First-principles data

Task: estimate the SevenNet-l3i5 (machine-learned potential) result for cubic MnIrCo4 (space group F-43m, cubic).
Answer: frequency of the lowest Γ-point optical mode (negative values denote imaginary frequencies) -32.77 cm⁻¹

Q: What does PBEsol give for orthorhombic Mg2ZnO3 (space group Immm, orthorhombic) (at 4 GPa)?
A: The frequency of the lowest Γ-point optical mode (negative values denote imaginary frequencies) is 167.7 cm⁻¹, the directionally averaged lattice thermal conductivity κL at 300 K is 20.62 W/(m·K) and the directionally averaged lattice thermal conductivity at 300 K without isotope scattering is 21.21 W/(m·K).

Q: What does PBEsol give for MgZn5O6 (space group P-3m1) (-0.5% uniaxial strain along [0001])?
A: The frequency of the lowest Γ-point optical mode (negative values denote imaginary frequencies) is 66.73 cm⁻¹.

Q: What does HSE06 give for triclinic RbAlBr6 (space group P1, triclinic)?
A: The frequency of the lowest Γ-point optical mode (negative values denote imaginary frequencies) is 13.00 cm⁻¹.

Q: What does r2SCAN give for orthorhombic Cd4S2SeTe (space group Amm2, orthorhombic)?
A: The frequency of the lowest Γ-point optical mode (negative values denote imaginary frequencies) is 31.14 cm⁻¹.

Q: What does PET-MAD-S 1.6 (machine-learned potential) give for stannite CuZn2InS4 (+1.6% uniaxial deformation along [110])?
A: The frequency of the lowest Γ-point optical mode (negative values denote imaginary frequencies) is 78.69 cm⁻¹.

Q: What does PBEsol give for orthorhombic MnNiIrPt (space group Pmmm, orthorhombic) (constrained to the VNiIrPt lattice)?
A: The frequency of the lowest Γ-point optical mode (negative values denote imaginary frequencies) is 117.2 cm⁻¹.

Q: What does LDA give for AgAlCl3Br (space group P1)?
A: The frequency of the lowest Γ-point optical mode (negative values denote imaginary frequencies) is 32.13 cm⁻¹.

Task: estimate the PET-OMat-S (machine-learned potential) result for monoclinic Nb2NiAs (space group P2_1/m, monoclinic).
Answer: frequency of the lowest Γ-point optical mode (negative values denote imaginary frequencies) 79.17 cm⁻¹

Task: estimate the PBEsol result for rhombohedral Al3B2P3As2 (space group R3m, rhombohedral) (biaxial ε∥ = -1.5%, (0001) plane) (remark: doubtful: the smearing may have much effect on the result).
Answer: frequency of the lowest Γ-point optical mode (negative values denote imaginary frequencies) 58.95 cm⁻¹

Q: What does PET-OMat-S (machine-learned potential) give for hexagonal CaCuAl (space group P-6m2, hexagonal) (remark: doubtful: it relaxed to a cell whose proportions differ from the given one's by over 8%)?
A: The frequency of the lowest Γ-point optical mode (negative values denote imaginary frequencies) is 139.6 cm⁻¹.

Task: estimate the r2SCAN result for cubic Pt3Ge (space group Pm-3m, cubic) (constrained to the Ni3Ge lattice).
Answer: frequency of the lowest Γ-point optical mode (negative values denote imaginary frequencies) 180.3 cm⁻¹